Computed values

| compound | method | remark | overall thermal conductivity λ at 300 K [W/mK] | electronic thermal conductivity at 300 K [W/mK] | phonon thermal conductivity at 300 K [W/mK] |
|---|---|---|---|---|---|
| a-Ni34P17Ti24Zr25 | DFT (r2SCAN) | a learned potential made the glass; this method failed its lab check | 4.10 | 3.48 | 0.62 |